Simulation summary

Formula & Space group & System & Theory & Remark & Result \\
\hline
Ta$_2$NbVS$_{10}$ & Pm, No. 6 & - & PET-MAD-S 1.6+D3(BJ) (machine-learned potential) & - & ΔE$_f$ -0.8 eV atom⁻¹ \\
Li$_3$NbO$_4$ & I$\bar{4}$3m, No. 217 & Ni substitutional on Li (NiLi), substitution level 1/12 & GW (G₀W₀@r²SCAN) & - & calculated HOMO-LUMO gap 1.414 eV \\
tetragonal LaOCl & P4/nmm, No. 129 & - & r2SCAN meta-GGA & - & frequency of the strongest IR mode 296 cm-1; absolute infrared intensity of the most intense band 1238 km/mol; summed IR intensity ΣI_IR 1894 km/mol; wavenumber of the highest-lying longitudinal polar phonon 536 cm-1 \\
Ca$_5$Ga$_4$Al & P4/mmm, No. 123 & - & r2SCAN meta-GGA & - & CIELAB lightness L* 83; CIELAB a* 6; colour coordinate b* 6; C* value in CIELAB color space 9 \\
BaSiN$_2$ & Cmce, No. 64 & valence-band holes & r²SCAN+SOC & - & Seebeck coefficient α for a doping density of 1e+18/cm³ at 600 K 679 μV/K; Seebeck coefficient α for a doping density of 1e+19/cm³ at 600 K 482 μV/K; Seebeck coefficient α for a doping density of 1e+20/cm³ at 600 K 293 μV/K; Seebeck coefficient α for a doping density of 1e+21/cm³ at 600 K 138 μV/K \\
CoSnTa & I4/mcm & random alloy & r2SCAN meta-GGA & - & site-averaged size of the atomic-sphere spin moment on cobalt 0.44 Bohr magnetons \\
Nb$_2$VIr & P4$_2$/mmc, No. 131 & - & r2SCAN meta-GGA & - & optical dielectric constant (real part, 633 nm) -4.7; optical dielectric constant (imaginary part, 633 nm) 38 \\
RbTlTeSe$_4$ & Cm, No. 8 & - & DFT (PBEsol) & - & lowest zone-center optical phonon frequency (negative if imaginary) 30.60 cm-1 \\
WFe$_4$Pt (110) surface & F$\bar{4}$3m, No. 216 & half a layer of Fe termination above WFe$_2$Pt & r2SCAN meta-GGA & - & Δz of surface Fe (positive away from the slab center) -0.06 Å \\
amorphous LaO$_{1.29}$N$_{0.14}$/4H-SiC insulator-semiconductor interface & - & - & r²SCAN with hybrid band edges & a learned potential made the glass & hole barrier height 0.559 eV \\
Zn$_2$TeS & I$\bar{4}$2d, No. 122 & temperature: 600, bands: hse06, carriers: holes, doping: 19 & AMSET without the carriers' screening of phonons (r²SCAN's bands fitted to HSE06's, with spin-orbit coupling) & - & S (AMSET, p = 10¹⁹ cm⁻³, T = 600 K) 382 μV/K; p-type PF_max (AMSET, 600 K) 9.3 μW/(cm K²); AMSET best-axis power factor S²σ at optimal hole doping at 600 K 11.4 μW/(cm K²); thermoelectric power factor (PF) anisotropy ratio, best/worst axis, with hole doping optimized for the best axis (AMSET, T = 600 K) 1.5; peak p-type ZT at 600 K with an assumed lattice thermal conductivity 0.36 \\
La$_2$FeAlO$_6$ & P4/mmm, No. 123 & - & DFT (PBEsol) & doubtful & VRH shear modulus G 119.8 GPa; Hill-averaged Young's modulus 301.8 GPa; C$_{11}$ 370.6 GPa; C$_{12}$ 128.1 GPa; C$_{13}$ 136.0 GPa; C$_{33}$ 342.6 GPa \\
CaMnO$_2$ & R$\bar{3}$m, No. 166 & - & r²SCAN+U & - & volume per atom 12 Å^3/atom \\
YOI/Bi$_2$Te$_2$S vdW heterojunction & - & - & r²SCAN+rVV10 & - & E$_{bind}$ 11.7 meV/Å^2; vertical distance between the layers 3.82 Å; interfacial dipole shift -0.0934 eV \\
SiTe & Cmc21 & electrons & HSE06+SOC & - & Seebeck coefficient α for a doping density of 1e+18/cm³ at 600 K -506 μV/K; Seebeck coefficient α for a doping density of 1e+19/cm³ at 600 K -310 μV/K; Seebeck coefficient α for a doping density of 1e+20/cm³ at 600 K -130 μV/K; Seebeck coefficient α for a doping density of 1e+21/cm³ at 600 K -57 μV/K \\
VZnGa & P4/nmm, No. 129 & - & r2SCAN meta-GGA & - & unscreened free-carrier plasma energy ħω_p 3.66 eV; minimum unscreened plasma energy over polarizations 2.59 eV; energy of the lowest plasmon mode 15.91 eV; solar absorptance α$_s$ (opaque) 40 %; visible light transmission (VLT) through a 10 nm film 11 %; hyperbolic bandwidth 0.00 eV \\
BaMgGa & P$\bar{6}$2m, No. 189 & - & r2SCAN meta-GGA & - & EFG tensor eigenvalue V$_{zz}$ for Ba -4.80 ×10²¹ V/m²; EFG asymmetry parameter η at the Ba site 0.26; Ba quadrupolar coupling constant C$_Q$ (absolute value) 27.4 MHz; position of the highest-frequency peak in the barium NQR spectrum 13.8 MHz; EFG tensor eigenvalue V$_{zz}$ for Mg 0.10 ×10²¹ V/m²; EFG asymmetry parameter η at the Mg site 0.03 \\
YIr$_3$B$_2$ & P6/mmm, No. 191 & - & r2SCAN meta-GGA & - & ρλ product along the least favorable axis 25.0 ×10⁻¹⁶ Ω m² \\
Pnma NiSi(001) on P-4m2 HgCdTe2(001) [zincblende (100)], fit 2 & - & - & r²SCAN+rVV10 with HSE06 band edges & this method failed a lab check: a barrier's change between two metals on one substrate & E$_c$ − E$_F$ at the interface -0.370 eV; E$_F$ − E$_v$ at the interface 0.803 eV \\
YBO$_3$ & Cmcm, No. 63 & - & r2SCAN meta-GGA & - & F$_{vib}$(50 K) 96 meV per atom; F$_{vib}$(100 K) 95 meV per atom; F$_{vib}$(200 K) 89 meV per atom; F$_{vib}$(298 K) 78 meV per atom; F$_{vib}$(600 K) 13 meV per atom; F$_{vib}$(1000 K) -124 meV per atom \\
KIr$_2$ZnGe$_2$ & P4/nmm, No. 129 & - & r²SCAN+rVV10 & - & volume per atom 20 Å^3/atom \\
InIr$_4$Te$_8$ & F$\bar{4}$3m, No. 216 & - & r²SCAN+rVV10 & - & density of electronic states at ε$_F$ 0.83 per eV per atom \\
Fe$_{48}$Co$_{22}$Ni$_{19}$P$_{11}$ metallic glass (at.%) & - & - & r2SCAN meta-GGA & a learned potential made the glass & harmonic specific heat at 500 K 0.443 J/g·K; harmonic specific heat at 600 K 0.448 J/g·K \\
PdAg$_2$Zn$_6$ & P$\bar{6}$2m, No. 189 & - & r2SCAN meta-GGA & - & imaginary part of the interband dielectric function at 3 eV 13; imaginary part of the interband dielectric function at 5 eV 3.5 \\